{"compound": "CdHgS2", "space_group": "I-42d", "method": "PET-OMat-S (machine-learned potential)", "unit cell volume (16 atoms) [Å³]": 424.9, "volume per atom [Å³]": 26.55}
{"compound": "Mg2VAu5B2", "space_group": "P4/mbm", "method": "GGA-PBE", "unit cell volume (20 atoms) [Å³]": 312.2, "volume per atom [Å³]": 15.61}
{"compound": "rhombohedral Cs1 K2 Lu5 Na2 O10", "space_group": "No. 166", "method": "r2SCANh", "unit cell volume (hexagonal axes) [Å³]": 886.8, "number of formula units Z": 3}
{"compound": "monoclinic In5 Si1", "space_group": "No. 10", "method": "r2SCAN+D3(BJ)", "unit cell volume (6 atoms) [Å³]": 145.4}
{"compound": "rock-salt vanadium nitride", "method": "r²SCAN", "unit cell volume (8 atoms) [Å³]": 69.20}
{"compound": "Th2GeO2S", "space_group": "P4/nmm", "method": "r²SCAN", "unit cell volume (12 atoms) [Å³]": 228.0, "volume per atom [Å³]": 19.00}
{"compound": "Ag2HgSnSe2Te2", "space_group": "C2", "method": "HSE", "unit cell volume (Z = 2) [Å³]": 496.5, "volume per atom [Å³]": 31.03}
{"compound": "tetragonal Ba2 Na2 O1 Te2", "space_group": "No. 139", "method": "r2SCAN+rVV10", "unit cell volume (Z = 2) [Å³]": 415.5}